compound  symmetry  system  functional  remark  result
S2Sc4Se3  C2/m  -  r2SCAN  -  energy above the convex hull 37 meV/atom; crystal binding energy relative to isolated atoms 5.31 eV/atom; electronic density of states at the Fermi level N(EF) 0.42 per eV per atom; unrenormalized Sommerfeld coefficient γ0 8.91 mJ/(mol K²); D_calc 4.12 g cm⁻³
Ag3Zn intermetallic  P63/mmc  -  r2SCAN  -  energy above the convex hull 17 meV/atom; crystal binding energy relative to isolated atoms 2.53 eV/atom; electronic density of states at the Fermi level N(EF) 0.24 per eV per atom; unrenormalized Sommerfeld coefficient γ0 2.24 mJ/(mol K²); D_calc 9.81 g cm⁻³
titanium nickel antimonide Ti3Ni12Sb  P4/mmm  -  r2SCAN  -  energy above the convex hull 20 meV/atom; crystal binding energy relative to isolated atoms 4.89 eV/atom; electronic density of states at the Fermi level N(EF) 0.40 per eV per atom; unrenormalized Sommerfeld coefficient γ0 15.2 mJ/(mol K²); D_calc 8.61 g cm⁻³; E_form (SOC) -0.361 eV/atom
Al0.61Ti0.39O1.695 glass  -  -  r2SCAN+rVV10  a learned potential made the glass  vibrational entropy at 300 K 1.73 k_B per atom; zero-point energy per atom 84.5 meV/atom
amorphous Fe85P10Co5  -  -  r2SCAN  a learned potential made the glass; some cells are partly ordered  vibrational entropy at 300 K 3.43 k_B per atom; zero-point energy per atom 38.6 meV/atom
Heusler Co2MnGa  Fm-3m  -  r2SCAN, quasi-harmonic to first order, at constant pressure, with the electrons' part, if any  -  CP (r²SCAN, T = 300 K) 95.6 J/(mol K)
rubidium palladium platinum oxide Rb2PdPtO4  Amm2  +2.4% biaxial strain in the (100) plane, other dimensions held  PBEsol+DMFT  -  electronic heat capacity coefficient 30.600 mJ/(mol K²)
hafnium ruthenium silicide Hf6RuSi2  P-62m  -  r2SCAN  -  energy above the convex hull 161 meV/atom; crystal binding energy relative to isolated atoms 6.54 eV/atom; electronic density of states at the Fermi level N(EF) 1.00 per eV per atom; unrenormalized Sommerfeld coefficient γ0 21.24 mJ/(mol K²); D_calc 11.94 g cm⁻³; E_form (SOC) -0.562 eV/atom